## tetragonal lithium cyanamide (space group I4/mmm, tetragonal), Ca dopant on a Li site (CaLi)
DD-RSH-CAM results
E(1+/0) - E_VBM: 5.53 eV
E_CBM - E(1+/0): 1.37 eV
E(0/1-) - E_VBM: 5.84 eV
E_CBM - E(0/1-): 1.06 eV

## tetragonal ZnSrPF (space group P4/nmm, tetragonal), Li dopant on a Sr site (LiSr)
DD-RSH-CAM results
E(0/1-) - E_VBM: 0.05 eV
E_CBM - E(0/1-): 2.20 eV

## triclinic In2O5P (space group P-1, triclinic), S dopant on an O site (SO), 2i site at (0.26, 0.99, 0.04)
r2SCAN with HSE06 band edges results
E(1+/0) - E_VBM: 1.09 eV
E_CBM - E(1+/0): 2.26 eV

## MgZnO2 (space group P3m1), O vacancy, site 1a at 0 0 0.61
HSE results
remark: further charges may be stable
E(2+/0) - E_VBM: 1.94 eV
E_CBM - E(2+/0): 1.59 eV

## Sr4CaO5 (space group I4/m), Ca vacancy
r2SCAN with HSE06 band edges results
E(1-/2-) - E_VBM: 1.16 eV
E_CBM - E(1-/2-): 3.73 eV

## MgHgCd2S4 (space group I-42m), Mg vacancy
r2SCAN+rVV10 with HSE06 band edges results
remark: further charges may be stable
E(4+/2+) - E_VBM: 0.10 eV
E_CBM - E(4+/2+): 2.11 eV
E(2+/0) - E_VBM: 0.73 eV
E_CBM - E(2+/0): 1.49 eV
E(0/2-) - E_VBM: 1.21 eV
E_CBM - E(0/2-): 1.00 eV

## spinel germanium nitride, N-site vacancy (VN)
r2SCAN with HSE06 band edges results
E(3+/2+) - E_VBM: 0.74 eV
E_CBM - E(3+/2+): 2.70 eV
E(2+/1+) - E_VBM: 0.92 eV
E_CBM - E(2+/1+): 2.52 eV
E(1+/0) - E_VBM: 2.76 eV
E_CBM - E(1+/0): 0.68 eV

## tetragonal zinc fluoride, F-site vacancy (VF)
r2SCAN with HSE06 band edges results
E(1+/1-) - E_VBM: 4.86 eV
E_CBM - E(1+/1-): 1.30 eV

## β-tantalum oxynitride (space group P21/c, monoclinic), F dopant on an O site (FO)
DD-RSH-CAM results
E(1+/0) - E_VBM: 3.37 eV
E_CBM - E(1+/0): 0.02 eV

## orthorhombic SiS2 (space group Ibam), B on Si's site
r2SCAN+rVV10 with HSE06 band edges results
remark: further charges may be stable
E(0/1-) - E_VBM: 1.27 eV
E_CBM - E(0/1-): 2.57 eV

## Sr2Bi2O7 (space group Imma), Sn on Bi's site, site 4d at 0.25 0.25 0.75
r2SCAN with HSE06 band edges results
E(1+/0) - E_VBM: 0.63 eV
E_CBM - E(1+/0): 1.04 eV
E(0/1-) - E_VBM: 0.67 eV
E_CBM - E(0/1-): 1.00 eV

## a-InGaZnO4, interstitial B (B_i), mean across sites
HSE results
remark: this method failed its lab check; a learned potential made the glass; only 1 of 6 sites gave a value
E(3+/1+) - E_VBM: 2.88 eV
E_CBM - E(3+/1+): -0.09 eV

## trirutile zinc antimonate, Sb-site vacancy (VSb)
r2SCAN with HSE06 band edges results
E(0/1-) - E_VBM: 2.10 eV
E_CBM - E(0/1-): 0.66 eV
E(1-/3-) - E_VBM: 2.73 eV
E_CBM - E(1-/3-): 0.04 eV

## monoclinic ordered Sr0.75Ca0.25HfO3 (space group Pm, monoclinic), Fe dopant on a Hf site (FeHf), crystallographic site 2c, frac. coords. [0.49, 0.25, 0.97]
HSE results
E(1-/2-) - E_VBM: 3.81 eV
E_CBM - E(1-/2-): 2.10 eV

## wurtzite gallium nitride (space group P63mc, hexagonal), C-H pair (C_Ga–H_i)
r²SCAN results
E(2+/0) - E_VBM: 1.64 eV

## monoclinic ordered Cd0.5Zn0.5Se (space group Cm, monoclinic), Li dopant on a Cd site (LiCd), position 2a, x/a = 0, y/b = 0, z/c = 0
r2SCAN+rVV10 with HSE06 band edges results
E(0/1-) - E_VBM: 0.06 eV
E_CBM - E(0/1-): 1.79 eV